Ba3SrSi2S8 [#5]
functional: PET-OMat-S (machine-learned potential)
shear modulus (Hill average): 14.26 GPa
Young's modulus (Hill average): 36.94 GPa
Poisson's ratio (Hill average): 0.295
longitudinal speed of sound in a polycrystal: 3.805 km/s
transverse speed of sound in a polycrystal: 2.050 km/s
elastic Debye temperature: 223.3 K